Simulation summary

| Compound | Space group | System | Functional | Result |
|---|---|---|---|---|
| KRhUSe$_3$ | #63 | - | HSE06 | theoretical band gap 0.00 eV |
| Cu$_4$SnBi | #216 | - | r2SCAN | formation energy 0.19 eV/atom |
| Ca$_4$PbS$_5$ | #12 | - | r2SCAN | electron mass (along b) 0.39 m_e; electron mass (at 18° from a) 0.49 m_e; electron mass (at 18° from the normal to the ab plane) 0.92 m_e |
| ZrTi$_6$Ge$_4$ | #166 | - | r2SCAN | net magnetic moment 0.31 μB/atom |
| zircon-type ZrSiO$_4$ | - | (1 0 0) slab | r2SCAN+rVV10 | surface ionization energy 7.75 eV |
| ordered CdTe$_{0.25}$Se$_{0.75}$ | #215 | - | r2SCAN+rVV10 | formation energy -0.66 eV/atom |
| AlSnIrO$_6$ | #163 | - | r2SCAN | field gradient Vzz (O) 8.43 ×10²¹ V/m²; field gradient's asymmetry (O) 0.77; quadrupole coupling size (O) 5.22 MHz; highest NQR line (O) 1.43 MHz |
| ordered Ta$_{0.6}$Nb$_{0.4}$C | #71 | neutral vacant Ta site (VTa) (site 1 of 2), 50-atom cell | AM05 | density of states within about 0.4 eV of the Fermi level 0.303 states/eV per atom |